Simulation summary

* CaGaSbO5 (C2/c): r2SCAN mean electron mass 0.37 m_e
* rutile VO2 (P42/mnm), Sn substituting for V, 1 in 8: HSE06 density of states within about 0.4 eV of the Fermi level 0.003 states/eV per atom, net spin moment of the cell 7 μB, largest spin moment on one atom 0.950 μB
* LaAgZn2 (Fm-3m): MACE-MPA-0 (machine-learned potential) bulk modulus 63 GPa
* Y2AuZn3Ga4 (P-4m2): r2SCAN width of hyperbolic range 0.00 eV, mean interband ε2 from 800 to 2500 nm 34
* CuGaSeS (I212121), F on Se's site: HSE06 transition level above valence band (+1/-1) 1.10 eV, transition level below conduction band (+1/-1) 0.64 eV
* EuPdPtAl2 (P4/nmm): r2SCAN energy of formation -1.00 eV/atom
* WRuZn (P4/nmm): r2SCAN field gradient Vzz (Zn) -3.75 ×10²¹ V/m², field gradient's asymmetry (Zn) 0.00, quadrupole coupling size (Zn) 11.1 MHz, highest NQR line (Zn) 3.32 MHz
* LiBa2ReN4 (P21/m): r2SCAN r2SCAN gap without the coupling 2.19 eV
* Pnma Ni2Si(001) on R-3c AlF3(01-12): r²SCAN+rVV10 with HSE06 band edges (remark: this method failed a lab check: a barrier's change between two metals on one substrate) electron barrier 2.96 eV, hole barrier 7.79 eV
* C8H15ClFNO4 (P-1): r²SCAN+rVV10 volume 9.1 Å³/atom
* BaSrMg2In6 (C222): PBEsol energy of formation -0.38 eV/atom
* ZrVSe4 (C2/m): r²SCAN+SOC spin magnetisation 0.09 T
* C14H13NO3S (P-1): r²SCAN+rVV10 field gradient Vzz (N) -8.92 ×10²¹ V/m², field gradient's asymmetry (N) 0.38, quadrupole coupling size (N) 4.41 MHz, highest NQR line (N) 3.73 MHz, field gradient Vzz (S) 5.93 ×10²¹ V/m², field gradient's asymmetry (S) 0.20
* RbCdCl3 (Pnma), Mn incorporated on the Cd sublattice: r²SCAN+rVV10 with HSE06 band edges emission width at 300 K (electron capture at charge +1) 0.56 eV
* GdCm(PO4)2 (I-4m2): r2SCAN energy of formation -3.19 eV/atom
* Cu2MnSiSe4 (I-42m), -0.8% biaxial strain in the (001) plane: SevenNet-0 (machine-learned potential) lowest optical phonon at the zone centre (negative if imaginary) 51.46 cm⁻¹
* Nb3C2As (P63/mmc): r2SCAN field gradient Vzz (C) 0.35 ×10²¹ V/m², field gradient's asymmetry (C) 0.00, field gradient Vzz (As) -6.14 ×10²¹ V/m², field gradient's asymmetry (As) 0.00, quadrupole coupling size (As) 46.2 MHz, highest NQR line (As) 23.1 MHz
* cubic CsPbBr3 (Pm-3m): HSE06 theoretical least direct gap 2.13 eV, theoretical band gap with spin-orbit coupling 0.82 eV, theoretical least direct gap with spin-orbit coupling 0.82 eV
* C20H15Br2NO (P-1): r²SCAN+rVV10 mean Bader charge (C) 0.06 e, mean Bader charge (H) 0.10 e, mean Bader charge (O) -1.22 e, mean Bader charge (N) -1.36 e, mean Bader charge (Br) -0.05 e
* GeMo7S16 (Cm): HSE06 theoretical band gap 0.28 eV
* RbMnBiCl6 (P312): HSE06 theoretical band gap 4.61 eV
* Zn2Ga5 (R-3m): r2SCAN absorption of a small sphere in water (400 to 700 nm) 5.8 μm²/μm³, absorption of a small sphere in water (700 to 1350 nm) 1.1 μm²/μm³
* La2Ni3AuSi4 (P-4m2): r2SCAN volume 16.9 Å³/atom
* PtVO4 (I41md): HSE06 bulk modulus in HSE06 278 GPa, shear modulus in HSE06 119 GPa, Young's modulus in HSE06 313 GPa
* HgUO4 (Cmmm): r²SCAN+rVV10 energy above hull 0.0 meV/atom, cohesive energy 5.34 eV/atom, density 9.21 g/cm³, formation energy with spin-orbit coupling -2.336 eV/atom
* D03 Mn3Si, under biaxial strain of -0.5% in the (001) plane: r2SCAN density of states within about 0.2 eV of the Fermi level 0.583 states/eV per atom, mean Fermi velocity 2.545 10⁵ m/s, spin polarisation near the Fermi level 58.95 %, largest spin moment on one atom 2.842 μB; vs experiment: unstrained Mn3Si (DO3, Fm-3m): ordered moment = 1.7 μB (for Mn, B site, neutron diffraction)
* SnPb3 (Pm-3m): PET-OMAD-S (machine-learned potential) energy of formation 0.00 eV/atom
* Ni6In2BiSb (P-6m2), neutral antisite Sb on the In sublattice, 30 atoms per supercell: PBEsol density of states within about 0.4 eV of the Fermi level 0.586 states/eV per atom
* Hf4Fe3Ni (Pmmm): r2SCAN sizes of spin moments (with spin-orbit coupling, Fe) 1.20 μB, sizes of spin moments (with spin-orbit coupling, Ni) 0.48 μB, net spin moment (with spin-orbit coupling) 1.96 μB per formula unit
* P4/mmm TiAl (101) on a P63/mmc Cr2AlC (0001) substrate: r²SCAN+rVV10 work of separation 5.38 J/m², shortest distance across 2.65 Å, contact potential -0.30 eV
* Zr5C2N3 (I4/mmm): PBEsol volume 12.2 Å³/atom
* La2FeCo3Si4 (P-4m2): r2SCAN bulk modulus 105 GPa